{"formula": "Sr0.5Ba0.5TiO3/NaSb0.25Nb0.75O3 heterojunction grown on PbGeO3(001)", "xc": "a dielectric-dependent hybrid+SOC", "remark": "this method failed a lab check: barrier for electrons", "conduction band offset ΔEc (positive if lower in Sr0.5Ba0.5TiO3) [eV]": -0.061}
{"formula": "Cd4TeSe3", "sg": "P-43m", "case": "Te vacancy", "xc": "r2SCAN+rVV10 with HSE06 band edges", "charge-state transition level (2+/0) referenced to the VBM [eV]": 0.74, "charge-state transition level (2+/0) under the CBM [eV]": 0.66}
{"formula": "rhombohedral MnTa3Te8", "sg": "R3m", "xc": "r2SCAN+rVV10", "magnetic moment per atom [μB/atom]": 0.17}
{"formula": "orthorhombic Ta4Pd5Pt", "sg": "Cmmm", "xc": "DFT-LDA", "remark": "doubtful: it includes the strain energy of another functional's geometry", "Ta2Pd3–Ta2Pt3 mixing energy (I4/mmm endmembers as reference) [meV per atom]": -25.00}
{"formula": "(010) orthorhombic Cs2SiAs2 surface", "sg": "Ibam", "case": "outermost layer Cs, subsurface As, from the bulk band edges", "xc": "HSE", "conduction band minimum below the vacuum level [eV]": 0.53}
{"formula": "tetragonal Fe2IrZn", "sg": "P4/mmm", "xc": "r²SCAN", "elastic shear modulus [GPa]": 75.1, "E-modulus [GPa]": 200, "Poisson's ratio ν": 0.33, "volumetric mass density [g/cm³]": 11.8, "bulk modulus of elasticity [GPa]": 194, "universal anisotropy": 2.6}
{"formula": "tetragonal Cs2ThBr5I", "sg": "I4mm", "case": "+1.6% uniaxial strain parallel to [100]", "xc": "PBE0", "atomic volume [A^3/atom]": 44.4}
{"formula": "CaF2(110) (Fm-3m)/GaAs(100) (F-43m) stack, lattice match 4", "xc": "r2SCAN+rVV10", "work per unit area to separate the interface into two free surfaces [J m-2]": 0.571, "shortest distance across the interface [Å]": 1.94, "interfacial dipole [eV]": -1.91}